DFT results

Formula; Symmetry; System; Method; Remark; Result
Ca2ScPt4Ge3; No. 115; -; r2SCAN meta-GGA; -; "Im ε_inter at ħω = 0.5 eV 72; Im ε_inter at ħω = 0.75 eV 48; Im ε_inter at ħω = 1 eV 30; Im ε_inter at ħω = 1.25 eV 19; Im ε_inter at ħω = 1.5 eV 17; Im ε_inter at ħω = 2 eV 9.8"
Pd4PtAg4; I4/mmm; +2% uniaxial strain along [001]; r2SCAN meta-GGA; -; lowest optical-branch frequency at the BZ center (negative for an imaginary mode) 97.24 cm⁻¹
Pt4AuCu5; No. 123; -; DFT (PBEsol); -; atomic volume 13.4 Å3/atom
BaScO3; Pm-3m; -; r2SCAN meta-GGA; -; compression modulus 127 GPa
VSe2; No. 166; -; r²SCAN+rVV10; -; "mean Bader effective charge Q_B of V 1.40 e; mean Bader effective charge Q_B of Se -0.70 e"
Ag6SnSO8; No. 141; -; PBEsol+D3(BJ); doubtful: it includes the strain energy of another functional's geometry; enthalpy of formation -0.64 eV atom⁻¹
Ba4MnSn3O12; No. 229; (211) surface, terminated by a half-occupied layer of O, with Ba2MnSnO2 beneath, from the bulk band edges; HSE06 hybrid DFT; -; CBM depth below vacuum 4.36 eV
Ba2Ti2SnO8; No. 12; -; rigid-ion Morse (force field); -; atomic volume 15.5 Å3/atom